Ta2MgBa3O9 [P-3m1] by vdW-DF3-opt2 -> cell volume V 205.1 Å³, number of formula units Z 1, volume per atom 13.67 Å³
sanbornite (BaSi2O5) by r2SCAN -> cell volume V 483.5 Å³, number of formula units Z 4
Sc3NiGa3Ge2 [P-62m] by HSE06 -> cell volume V 151.2 Å³, number of atoms in the cell 9, volume per atom 16.80 Å³
In4CaNa15O9F11 [Pm] by r2SCAN -> cell volume V (Z = 1) 492.8 Å³
TiB2 [I4_1/amd] by r2SCAN -> cell volume V (12 atoms) 101.4 Å³, volume per atom 8.450 Å³
NbZrHf2N4 [Cmmm] by r2SCAN -> cell volume V (16 atoms) 183.8 Å³
RaSrSTe [R3m] by PET-MAD-S 1.6 (machine-learned potential) -> cell volume V (hexagonal axes) 438.1 Å³, number of formula units Z 3
Al2Mn4NbHf [P4/mmm] by r2SCAN -> cell volume V (Z = 1) 122.3 Å³